DFT results

formula; space group; case; functional; median ħω of optical transitions [eV]
CuBSeS; P-4, no. 81; (2+2) SL; HSE06 hybrid DFT; 6.802
Na2GeSSe2; Cmc21, no. 36; keeping the Ag2GeSSe2 lattice; r2SCAN meta-GGA; 6.383